DFT results

Task: estimate the DFT (PBEsol) result for Na3InF6 (space group Fm-3m).
Answer: unit-cell volume (Z = 4) 604.3 Å³

Task: estimate the PBEsol+D3(BJ) result for CsHg2InTe4 (space group I222) (remark: doubtful: it relaxed to a cell whose proportions differ from the given one's by over 8%).
Answer: unit cell volume 555.6 Å³, number of atoms in the cell 16 and volume per atom 34.72 Å³

Q: What does SevenNet-l3i5 (machine-learned potential) give for ordered TaW0.5Mo0.5P2 (space group P-6m2)?
A: The volume of the conventional unit cell is 123.0 Å³ and the number of atoms in the cell is 8.

Q: What does BLYP+D3(BJ) give for Se (space group Cmcm) (remark: doubtful: it relaxed to a cell whose proportions differ from the given one's by over 8%)?
A: The unit cell volume is 227.8 Å³ and the number of atoms in the cell is 8.

Task: estimate the PW91 result for L12 AuCu3 (space group Pm-3m).
Answer: cell volume V 54.02 Å³, number of formula units Z 1 and volume per atom 13.51 Å³

Task: estimate the r²SCAN+rVV10 result for MgInAl (space group P4/nmm).
Answer: cell volume 124.1 Å³ and number of atoms in the cell 6

Q: What does DFT (PBEsol) give for Mn4CoNi3 (space group Fmm2) (remark: not the ground state; doubtful)?
A: The volume of the unit cell is 325.9 Å³, the number of atoms in the cell is 32 and the volume per atom is 10.19 Å³.

Task: estimate the DFT (PBEsol) result for Ag2HgSiS2Se2 (space group Fmm2).
Answer: unit cell volume 750.5 Å³ and number of formula units Z 4

Q: What does DFT (r2SCAN) give for CaAg2Sb2 (space group Cmcm)?
A: The volume of the unit cell is 486.2 Å³, the number of atoms in the cell is 20 and the volume per atom is 24.31 Å³.

Q: What does optB88-vdW give for Cs2LiInF6 (space group P-3m1)?
A: The volume of the conventional unit cell (10 atoms) is 181.3 Å³ and the volume per atom is 18.13 Å³.

Task: estimate the DFT (r2SCAN) result for AcPdSi (space group P6_3/mmc).
Answer: conventional cell volume 145.2 Å³ and number of atoms in the cell 6

Task: estimate the DFT (r2SCAN) result for SrCa2(PO4)2 (space group R-3m).
Answer: volume of the conventional unit cell (hexagonal axes, 39 atoms) 459.8 Å³

Task: estimate the DFT (r2SCAN) result for YScMnNiIr (space group Pmn2_1).
Answer: volume of the unit cell 182.1 Å³ and number of atoms in the cell 10

Task: estimate the DFT (r2SCAN) result for AgGaAl4S8 (space group P-42m).
Answer: unit cell volume (14 atoms) 303.9 Å³

Task: estimate the r²SCAN+U result for Ba2MnO3 (space group C2/c).
Answer: cell volume 856.3 Å³, number of formula units Z 8 and volume per atom 17.84 Å³

Task: estimate the DFT (r2SCAN) result for Hf2CoPdCu2Al2 (space group P-4m2).
Answer: volume of the unit cell (8 atoms) 119.4 Å³

Q: What does DFT (PBEsol) give for Mg2Cd4S3Se3 (space group P3m1)?
A: The unit cell volume is 307.6 Å³ and the number of formula units Z is 1.

Task: estimate the PET-MAD-S 1.6 (machine-learned potential) result for ZrSi2 (space group Cmcm).
Answer: unit cell volume (Z = 4) 200.9 Å³ and volume per atom 16.74 Å³

Task: estimate the RPBE result for orthorhombic ZnGeN2 (space group Pna21).
Answer: unit cell volume (Z = 4) 192.5 Å³ and volume per atom 12.03 Å³

Q: What does HISS give for LaTa2Ir2 (space group Fmmm)?
A: The unit cell volume is 419.6 Å³ and the number of atoms in the cell is 20.

Q: What does r²SCAN+rVV10 give for Rb2MnBr6 (space group Fm-3m)?
A: The cell volume V is 1088 Å³ and the number of formula units Z is 4.

Q: What does hybrid DFT (HSE06) give for Ag3Cd (space group Pm-3m)?
A: The unit-cell volume (Z = 1) is 73.63 Å³.

Q: What does r²SCAN+D3(BJ) give for TaNbAgS4 (space group P3m1)?
A: The volume of the unit cell is 130.1 Å³ and the number of atoms in the cell is 7.

Task: estimate the r²SCAN+D4 result for CuTeSeCl (space group P2_1/c).
Answer: cell volume (Z = 4) 410.4 Å³ and volume per atom 25.65 Å³

Task: estimate the DFT (r2SCAN) result for ordered In0.75Ga0.25P0.5As0.5 (space group Pm).
Answer: volume of the unit cell 204.6 Å³ and number of atoms in the cell 8

Task: estimate the PET-MAD-S 1.6 (machine-learned potential) result for K2ScF5 (space group P4/mmm).
Answer: unit-cell volume 147.1 Å³, number of atoms in the cell 8 and volume per atom 18.39 Å³

Task: estimate the DFT (PBEsol) result for Lu2NiSiS6 (space group P4/mmm).
Answer: volume of the unit cell (Z = 1) 177.0 Å³ and volume per atom 17.70 Å³

Q: What does MS-PBEl give for BeCdZn2Se4 (space group R3m)?
A: The unit cell volume (hexagonal axes, Z = 3) is 556.4 Å³.

Q: What does DFT (r2SCAN) give for Ir4SiGe (space group Pmn21)?
A: The cell volume V (12 atoms) is 166.3 Å³.

Q: What does r²SCAN+rVV10 give for RbBiZnTe3 (space group Cmcm)?
A: The unit-cell volume (24 atoms) is 827.5 Å³ and the volume per atom is 34.48 Å³.

Q: What does DFT (PBEsol) give for Ti3O (space group P6_3/mcm)?
A: The cell volume is 107.7 Å³ and the number of atoms in the cell is 8.

Task: estimate the DFT (r2SCAN) result for Ga4SnS7 (space group Pc).
Answer: unit-cell volume (Z = 2) 564.0 Å³